La3ZnO [Pm-3m, No. 221] was studied in r2SCAN+rVV10, where its energy above hull equals 29 meV/atom, its cohesive energy equals 4.81 eV/atom, its states at Fermi level equals 0.64 per eV per atom, its unenhanced Sommerfeld coefficient equals 7.50 mJ/(mol K²) and its density equals 6.64 g/cm³.

Within r2SCAN meta-GGA, Ba2Sr6RhPt [Fm-3m, No. 225] is found to have an energy above hull of 51 meV/atom, a cohesive energy of 2.88 eV/atom, a states at Fermi level of 0.64 per eV per atom, an unenhanced Sommerfeld coefficient of 15.2 mJ/(mol K²), a density of 4.07 g/cm³ and a formation energy with spin-orbit coupling of -0.264 eV/atom.

Within r2SCAN meta-GGA, Ca2Ga3Sn [Cm, No. 8] is found to have an energy above hull of 74 meV/atom, a cohesive energy of 3.18 eV/atom, a states at Fermi level of 0.36 per eV per atom, an unenhanced Sommerfeld coefficient of 5.16 mJ/(mol K²), a density of 4.94 g/cm³ and a formation energy with spin-orbit coupling of -0.525 eV/atom.

C14 NbCo2 was studied in r2SCAN meta-GGA, where its energy above hull equals 17 meV/atom, its cohesive energy equals 5.36 eV/atom, its states at Fermi level equals 1.17 per eV per atom, its unenhanced Sommerfeld coefficient equals 8.31 mJ/(mol K²) and its density equals 8.91 g/cm³. As measured, NbCo2 (MgCu2 type, Fd-3m) has a Sommerfeld coefficient of 18.9 mJ/(mol K²).